{"compound": "BaEu2NiO5", "space_group": "Immm", "method": "HSE06", "calculated band gap Eg [eV]": 1.47}
{"compound": "rhombohedral Mo3S5Se", "space_group": "R3", "method": "sX-LDA", "calculated band gap Eg [eV]": 0.92}